Simulation summary

crystal, symmetry, case, functional, remark, result
4H-silicon carbide, -, Cl-N pair (Cl_{C}–N_{C}), HSE06, Cl_C–N_C(+4) may not be converged, "binding energy of the complex ((Cl_{C}–N_{C})•••• formed from Cl_{C}••• + N_{C}•, energy released on pairing) -1.25 eV"
monoclinic HfO2, P21/c, S on O's site next to Sr on Hf's site, PBE0, -, "binding energy of the complex ((S_{O}–Sr_{Hf})•• formed from S_{O}•••• + Sr_{Hf}′′, energy released on pairing) 2.96 eV; binding energy of the complex ((S_{O}–Sr_{Hf})× formed from S_{O}•• + Sr_{Hf}′′, energy released on pairing) 1.70 eV; binding energy of the complex ((S_{O}–Sr_{Hf})′′ formed from S_{O}× + Sr_{Hf}′′, energy released on pairing) 0.52 eV"